{"formula": "Hf2CS2", "sg": "R-3m", "xc": "r2SCAN meta-GGA", "energy of formation [eV/atom]": -1.41}
{"formula": "Ca6Ni2As", "sg": "P-3m1", "xc": "r2SCAN meta-GGA", "energy of formation [eV/atom]": -0.34}
{"formula": "ReIrGa4", "sg": "F222", "xc": "r2SCAN meta-GGA", "energy of formation [eV/atom]": -0.28}
{"formula": "Ca3O2", "sg": "P-3m1", "xc": "r2SCAN+rVV10", "energy of formation [eV/atom]": -2.50}
{"formula": "EuRhSn2", "sg": "Cmcm", "xc": "r2SCAN meta-GGA", "energy of formation [eV/atom]": -0.73}
{"formula": "Li4Mn5O12", "sg": "C2", "xc": "r2SCAN+U", "energy of formation [eV/atom]": -1.99}
{"formula": "BaSn(BO3)2", "sg": "R-3", "xc": "DFT (PBEsol)", "energy of formation [eV/atom]": -2.46}
{"formula": "CsRbCu2O2", "sg": "Amm2", "xc": "r2SCAN+rVV10", "energy of formation [eV/atom]": -1.06}
{"formula": "KMnBO3", "sg": "P213", "xc": "r2SCAN+U", "energy of formation [eV/atom]": -2.34}
{"formula": "K2ZnSnSe4", "sg": "I-42m", "xc": "r2SCAN meta-GGA", "energy of formation [eV/atom]": -1.00}
{"formula": "YRu2As2", "sg": "I4/mmm", "xc": "r2SCAN meta-GGA", "energy of formation [eV/atom]": -0.79}
{"formula": "Na4B2O5", "sg": "C2/c", "xc": "r2SCAN meta-GGA", "energy of formation [eV/atom]": -2.26}
{"formula": "Bi2MgSe4", "sg": "I-4m2", "xc": "r2SCAN+rVV10", "energy of formation [eV/atom]": -0.59}
{"formula": "Cd2AsCl2", "sg": "P2_1/c", "xc": "DFT (PBE)", "energy of formation [eV/atom]": -0.73}
{"formula": "CaYAl2Si2", "sg": "P-6m2", "xc": "r2SCAN meta-GGA", "energy of formation [eV/atom]": -0.53}
{"formula": "CuPN2", "sg": "P-4m2", "xc": "r2SCAN meta-GGA", "energy of formation [eV/atom]": -0.09}